First-principles data

(01-15)-oriented Fe3O2(O2)3 surface [R-3m]
functional: r2SCAN
hydrogen adsorption energy calculated with the r²SCAN functional: -1.62 eV